Compound; Space group; Theory; Result
triclinic Sn2BaAsN; P1; r2SCAN; "unit cell volume 2597 Å³; number of atoms in the cell 80"
monoclinic Pb7MgSe8; C2/m; PBEsol; cell volume V (Z = 2) 878.1 Å³
InSn2; Fmmm; r2SCAN; "volume of the conventional unit cell 324.4 Å³; number of formula units Z 4"
B2 MgLa; -; B3LYP; "unit cell volume (2 atoms) 64.60 Å³; volume per atom 32.30 Å³"